With r²SCAN+rVV10, we obtain for HfMo2O5 (C2/c) a volume of the unit cell (160 atoms) of 1800 Å³.
Calculations on K4Bi2S (C2/m) with r²SCAN+rVV10 yield a unit-cell volume (14 atoms) of 477.4 Å³.
With r2SCAN meta-GGA, we obtain for Al2Fe2Mn2CrW (P-4m2) a volume of the unit cell of 108.5 Å³ and a number of formula units Z of 1.
Calculations on SnCdO2 (P4/nmm) with rev-vdW-DF2 yield a unit cell volume of 161.1 Å³ and a number of atoms in the cell of 8.
With AM05, we obtain for MoTi2ZrGe2 (P4mm) a cell volume of 97.06 Å³, a number of formula units Z of 1 and a volume per atom of 16.18 Å³.
Calculations on cubic Ti2MgO4 with GFN1-xTB (tight binding) yield a cell volume of 516.8 Å³ and a number of atoms in the cell of 56.
Calculations on Ga3InBAs5 (R3m) with PET-OMAD-S (machine-learned potential) yield a cell volume (hexagonal axes) of 656.5 Å³ and a number of atoms in the cell of 30.
With HSE06 hybrid DFT, we obtain for Au2NaRb3Sb2 (Pm) a volume of the unit cell of 284.6 Å³ and a number of formula units Z of 1.
With r²SCAN+rVV10, we obtain for fergusonite lutetium tantalate (C2/c) a volume of the conventional unit cell (Z = 4) of 281.0 Å³.
Calculations on BiSnAu (Fddd) with PET-OMat-S (machine-learned potential) yield a unit cell volume (Z = 16) of 1246 Å³.
With DFT (PBEsol), we obtain for Bi2Sb2Te3 (R-3m) a cell volume (hexagonal axes) of 677.4 Å³ and a number of atoms in the cell of 21.
Calculations on AuInCl4 (C2/m) with PBE+D3(BJ) yield a unit cell volume of 308.2 Å³ and a number of atoms in the cell of 12.
With DFT (PBEsol), we obtain for CoMnTiGe (F-43m) a cell volume (Z = 4) of 190.6 Å³.
Calculations on InMg4Se5 (I4/mmm) with PET-OMAD-S (machine-learned potential) yield a volume of the unit cell (Z = 2) of 423.8 Å³.
Calculations on GaIr2Ca2Si (P4mm) with DFT (PBEsol) yield a cell volume of 119.7 Å³ and a number of formula units Z of 1.
Calculations on Ga3AuLa2 (Fmmm) with r2SCAN meta-GGA yield a conventional cell volume (Z = 8) of 1154 Å³.
Calculations on GaSc3O6 (R3) with MACE-MPA-0 (machine-learned potential) yield a unit cell volume (hexagonal axes) of 344.5 Å³, a number of formula units Z of 3 and a volume per atom of 11.48 Å³.
With PET-OMat-S (machine-learned potential), we obtain for AgNbHf (P4/nmm) a unit-cell volume of 114.9 Å³, a number of atoms in the cell of 6 and a volume per atom of 19.15 Å³.
Calculations on Zr7B3 (R-3m) with r2SCAN meta-GGA yield a unit-cell volume (hexagonal axes) of 1050 Å³, a number of atoms in the cell of 60 and a volume per atom of 17.50 Å³.
Calculations on Al20V2La (Fd-3m) with r2SCAN meta-GGA yield a cell volume V of 3042 Å³, a number of formula units Z of 8 and a volume per atom of 16.53 Å³.
Calculations on Mn2NiNaO6 (Cmcm) with r2SCAN meta-GGA yield a unit cell volume of 474.8 Å³ and a number of atoms in the cell of 40.
Calculations on Hf2Al4C5 (R-3m) with r2SCAN meta-GGA yield a unit cell volume (hexagonal axes) of 389.7 Å³ and a number of formula units Z of 3.
Calculations on Sc2Si2N4Se (R-3) with r²SCAN+rVV10 yield a unit cell volume (hexagonal axes, 81 atoms) of 1092 Å³.
With AM05, we obtain for scheelite-type calcium molybdate (I4_1/a) a volume of the conventional unit cell of 311.3 Å³ and a number of formula units Z of 4.
With r²SCAN+rVV10, we obtain for HgAg2SiSe3S (Cm) a cell volume (Z = 2) of 387.8 Å³ and a volume per atom of 24.24 Å³.
Calculations on CdAuCuSiTe4 (I-4) with PET-OMAD-S (machine-learned potential) yield a conventional cell volume of 461.2 Å³ and a number of atoms in the cell of 16.
Calculations on Zn3MgS2Se2 (P3m1) with DFT (PBEsol) yield a unit cell volume of 173.0 Å³, a number of formula units Z of 1 and a volume per atom of 21.62 Å³.
With r2SCAN meta-GGA, we obtain for Ta2Mg4O9 (P3c1) a cell volume (30 atoms) of 323.1 Å³.
Calculations on Zn4CBr4 (I4/mmm) with PET-OMat-S (machine-learned potential) yield a unit cell volume (18 atoms) of 339.9 Å³ and a volume per atom of 18.88 Å³.
With DFT (PBE), we obtain for η2-AlCu (C2/m) a unit cell volume (Z = 10) of 282.7 Å³.
Calculations on zinc-blende manganese sulfide with r²SCAN0 yield a cell volume (8 atoms) of 178.1 Å³ and a volume per atom of 22.26 Å³.
Calculations on RuPt (P4/mmm) with DFT-LDA yield a conventional cell volume of 27.63 Å³, a number of formula units Z of 1 and a volume per atom of 13.82 Å³.